{"formula": "ScB₃N₄", "sg": "P4̄3m", "xc": "PBE", "unit cell volume [Å³]": 63.22, "number of formula units Z": 1, "volume per atom [Å³]": 7.902}
{"formula": "beta-divanadium nitride", "xc": "PBEsol", "unit cell volume [Å³]": 91.70, "number of atoms in the cell": 9}
{"formula": "Nb₄O₅", "sg": "P4₂/nmc", "xc": "PET-OMat-S (machine-learned potential)", "unit cell volume [Å³]": 221.0, "number of atoms in the cell": 18}
{"formula": "NaCl-type stannous selenide", "xc": "PBEsol", "unit cell volume (Z = 4) [Å³]": 210.4}